Calculated properties

Formula, Space group, Functional, Remark, Result
tetragonal LuOCl (lutetium oxychloride), P4/nmm, optB86b-vdW, -, magnetic moment per formula unit 0.00 μB
LiBeGe, P-6m2, PBEsol, -, net magnetic moment 0.00 μB per formula unit
Zr9C4O2, P-3c1, r2SCAN, the magnetic order is undecided, magnetic moment 0.92 μB/formula unit
orthorhombic IrNi2Cu, Pmmm, LDA, -, total magnetic moment 0.00 μB/formula unit
KBa14GdNi16O32, Pm, r2SCAN+U, the magnetic order is undecided, total spin moment 7.00 μB per formula unit
LiSiB6, Cmce, r2SCAN+rVV10, -, magnetic moment 0.00 μB/formula unit
orthorhombic FeRhPtNi, Pmmm, WC, another spin order may be lower, magnetic moment 4.71 μB/formula unit
monoclinic LaRuSiO5, P21/c, r2SCAN, the magnetic order is undecided, M_tot per f.u. 1.00 Bohr magnetons